Calculated properties

CaCuSi4O10 (space group P4/ncc), at 300 K by r2SCAN -> cubic forces at classical thermal displacements percent of harmonic 13
Zr2Ti2Au (space group Cmmm) by EAM (force field) (remark: doubtful: it relaxed to a cell whose proportions differ from the given one's by over 8%) -> lowest optical phonon at the zone centre (negative if imaginary) 53.55 cm⁻¹